| crystal | symmetry | method | result |
|---|---|---|---|
| Al13Ga3 | Amm2 | DFT (r2SCAN) | unit cell volume 514.9 Å³; number of formula units Z 2 |
| HfCu2Ba2S5 | C2/m | DFT (PBEsol) | unit cell volume (Z = 2) 424.7 Å³ |
| RuIr2Co | C2/m | DFT (PBE) | unit cell volume (8 atoms) 108.0 Å³ |
| ScMnNi4 | F-43m | r2SCAN+rVV10 | unit cell volume (Z = 4) 301.5 Å³ |